r²SCAN predicts that Al2 Dy5 Ir2 Zr3 [F$\bar{4}$3m] has a compression modulus of 85 GPa.
r²SCAN gives TiIrAuZn [P4mm] a ħω_p of 4.55 eV, an RMS Fermi velocity of 4.99 ×10⁵ m/s, a ρλ of 12.9 ×10⁻¹⁶ Ω m², a minimum unscreened plasma frequency of 4.43 eV, a largest principal value of ω$_p$ of 4.60 eV and a best-axis ρλ of 11.6 ×10⁻¹⁶ Ω m².
HSE predicts that O6 Te1 Ti1 Zn1 [P$\bar{3}$1c] has a calculated direct band gap of 4.22 eV, a calculated electronic band gap E$_g$ with SOC included of 4.13 eV and a calculated minimum direct band gap with spin-orbit coupling of 4.22 eV.
r²SCAN gives Ca1 O6 Ta2 [Pbcn] an E$_f$ of -3.27 eV atom⁻¹.
r2SCAN+DMFT at 600 K with a fixed double counting, paramagnetic gives FePdAs [P21/m] (double counting: fixed, bands: r2scan, kelvin: 600) a paramagnetic DMFT band gap of 0.0 eV, a DMFT long-time local moment along one axis in the paramagnetic state, maximum over sites of 1.45 μB and a largest equal-time local moment along one axis in DMFT of 2.19 μB.
GGA-PBEsol predicts that Br4 I2 Rb2 Te1 [I4/m] has a compression modulus of 11 GPa.
r2SCAN shifted to the HSE06 gap gives Na2 O6 Pa1 U1 [P2$_1$/c] an E$_{onset}$ (direct absorption, α = 1/μm) of 4.00 eV, a calculated absorption onset relative to the band gap of 0.11 eV, an E$_{onset}$ (direct absorption, α = 10/μm) of 6.07 eV, an absorption coefficient at 589 nm from direct transitions of 0.00 per μm and an ideal solar cell efficiency η (thickness L = 0.5 μm, direct absorption) of 0.0 %.
r²SCAN gives Ba1 La1 O4 Rh1 [I4mm] (remark: has imaginary modes; without LO-TO splitting) a maximum zone-center phonon frequency (no LO-TO splitting) of 582 cm-1.
r2SCAN+U gives rhombohedral double perovskite Sr$_2$CrOsO$_6$ a volume of 11.9 Å³ per atom.
HSE predicts that the (10$\bar{1}$1) Ir1 O6 Sr1 Te1 surface [P312] (top layer O, then O and Te, from the bulk band edges) has a valence band maximum below the vacuum level of 6.50 eV.
HSE06+D3 gives P1 S2 [C2/m] a calculated band gap of 1.35 eV.
HSE06+SOC gives p-type transport in As1 Ba1 F1 Mg1 [P4/nmm] an absolute Seebeck coefficient S(T = 600 K) at doping level N = 1e+18 cm⁻³ of 650 μV K⁻¹, an absolute Seebeck coefficient S(T = 600 K) at doping level N = 1e+19 cm⁻³ of 452 μV K⁻¹, an absolute Seebeck coefficient S(T = 600 K) at doping level N = 1e+20 cm⁻³ of 261 μV K⁻¹ and an absolute Seebeck coefficient S(T = 600 K) at doping level N = 1e+21 cm⁻³ of 96 μV K⁻¹.
GGA-PBEsol predicts that Ag3AsS4 [Pmn21] (+4.5% shear strain between [100] and [010]) has a calculated band gap of 0.28 eV.
r²SCAN predicts that Fe2Co3 [C2/m] has a C$_{46}$ of 41.7 GPa.
MS1 predicts that Al3 As4 In1 [I4/mmm] has a density of states within about 0.2 eV of the Fermi energy of 0.458 states/eV per atom.
HSE gives Au10 Ge1 Sn1 [P$\bar{1}$] a density of states within about 0.4 eV of the Fermi energy of 0.268 states/eV per atom and an enthalpy of mixing ΔH$_{mix}$ from the C2/m end members Au$_5$Ge and Au$_5$Sn of -0.564 meV atom⁻¹.
r2SCAN+rVV10 predicts that Fe$_3$C (010) [Pnma]/Au (111) [Fm$\bar{3}$m] has an interface separation energy of 3.40 J/m2, a shortest interatomic distance across the interface of 2.59 Å and a Φ(Fe$_3$C) − Φ(Au) of -0.998 eV.
r2SCAN with HSE06 band edges predicts that As on Se's site in marcasite-type FeSe2 [Pnnm] (in the growth that favours it most) (remark: further charges may be stable) has a formation energy (charge 0, Fermi level at VBM) of 0.84 eV and a formation energy (charge -1, Fermi level at VBM) of 1.48 eV.
DFT-LDA predicts that Br3 Cd1 In1 [Pnma] has an E$_f$ of -1.06 eV atom⁻¹.
HSE06+SOC predicts that the Ge/Al$_{0.3125}$Ga$_{0.6875}$As$_{0.4375}$P$_{0.5625}$ heterojunction, pseudomorphic on GaAs(110) (remark: this method failed a lab check: barrier for electrons) has a ΔE$_c$ (Al$_{0.3125}$Ga$_{0.6875}$As$_{0.4375}$P$_{0.5625}$ relative to Ge) of 0.270 eV.
r²SCAN predicts that Na2PtRh2O6 [C2/m] has an E_above_hull of 19 meV atom⁻¹, a cohesive energy per atom of 4.42 eV atom⁻¹, a density ρ of 6.91 g/cm^3 and a formation energy per atom including spin-orbit coupling of -1.182 eV atom⁻¹.
r2SCAN with HSE06 band edges gives Mo$_3$Si on a Si (100) substrate, with interfacial In (remark: this method failed its lab check) a barrier height Φ$_{Bn}$ of 0.52 eV and a barrier height Φ$_{Bp}$ of 0.60 eV.
HSE predicts that Cs1 Mo2 O8 Tl1 [P$\bar{3}$m1] has a calculated band gap of 4.74 eV.
r²SCAN predicts that Sc8 Se3 Sn4 Te1 [R$\bar{3}$m] has a volume of 23.7 Å³ per atom.
r²SCAN gives Fe2 Mo1 V3 [P4/mmm] a mean Bader charge on vanadium atoms of 0.74 e, a mean Bader charge on molybdenum atoms of -0.69 e and a mean Bader charge on iron atoms of -0.76 e.
Eliashberg theory (on r2SCAN's linear response, with PBEsol's spin-orbit correction) predicts that NaCl-type YSb has a Sommerfeld constant from r2SCAN with any spin-orbit coupling correction included of 0.56 mJ/(mol K²), a superconducting transition temperature from anisotropic Eliashberg theory in r2SCAN, including any correction for spin-orbit coupling of 0.0 K, an electron-phonon interaction constant λ of 0.09, a T$_c$ (iso. Eliashberg, r2SCAN, incl. any SOC correction) of 0.0 K, a r2SCAN λ⟨ω²⟩ with spin-orbit correction where applied of 27 meV² and an ω$_{ln}$ of 15.2 meV.
r²SCAN gives Cu4 Mg1 Pd15 [P4/mmm] a nearest-neighbour bond length d(Pd–Cu) of 2.71 Å, a shortest Pd–Pd distance of 2.71 Å and a nearest-neighbour bond length d(Mg–Pd) of 2.73 Å.
r2SCAN+U gives RbCr3O8 [C2/m] a calculated band gap of 1.92 eV.
DFT-LDA predicts that the (11$\bar{2}$0) C2 Ge1 V4 Zn1 surface [P$\bar{6}$m2] (slab thickness = 7.3 Å) (remark: doubtful: it includes the strain energy of another functional's geometry) has a surface energy per unit area of 3.13 J/m2.
r²SCAN predicts that fluorite-type PtSn$_2$ [Fm$\bar{3}$m] has a density of states at the Fermi energy including spin-orbit interaction of 0.32 per eV per atom.
r2SCAN+U predicts that O4 P1 Ti1 [C2/c] has a net magnetization of 0.17 Bohr magnetons per atom.
r²SCAN gives Mg2 Tb1 [P6$_3$/mmc] a hyperbolic spectral bandwidth Δ(ħω) of 0.00 eV and a mean ε2 over 800–2500 nm (interband only, no Drude term) of 42.